Computed values

Task: estimate the derived from AMSET without the carriers' screening of phonons (r2SCAN's bands fitted to HSE06's, with spin-orbit coupling), and from the phonons' Boltzmann equation (r2SCAN+rVV10) result for orthorhombic CdCa3O4 (Cmmm).
Answer: peak figure of merit with electrons at 900 K for the lattice scaled from 300 K 0.055